Formula  Space group  Functional  Remark  Result
Pd4PbSnBi2  Cm  r2SCAN+rVV10  -  volume of the conventional unit cell (16 atoms) 325.8 Å³
CuTaGe  I4/mmm  TM  doubtful: the cell isn't fully relaxed  unit cell volume (Z = 4) 173.1 Å³
Zn2P  C2/m  PET-MAD-S 1.6 (machine-learned potential)  -  cell volume 190.6 Å³; number of formula units Z 4
KMgSiP2  C2/m  r2SCAN+rVV10  -  unit cell volume (Z = 4) 451.4 Å³
V2RhC  P6_3/mmc  r2SCAN  -  unit cell volume 90.88 Å³; number of formula units Z 2; volume per atom 11.36 Å³
HfSn3O8  Pm  r2SCAN  -  cell volume 164.9 Å³; number of formula units Z 1; volume per atom 13.74 Å³
LaZnSi3  I-4m2  r2SCAN  -  unit cell volume 189.5 Å³; number of formula units Z 2
SnZn4Te5  Imm2  PBEsol  -  cell volume 609.8 Å³; number of formula units Z 2
Cs4TiO4  I-4  r2SCAN  -  conventional cell volume 467.6 Å³; number of atoms in the cell 18; volume per atom 25.98 Å³
ordered CdSn0.5Si0.5As2  I-4  vdW-DF-C09  -  unit cell volume (16 atoms) 421.8 Å³
NiCuAl2  P4/mmm  BEEF-vdW  -  unit cell volume 51.08 Å³; number of atoms in the cell 4
NbTeS4  C2/m  LDA  -  unit cell volume 249.4 Å³; number of atoms in the cell 12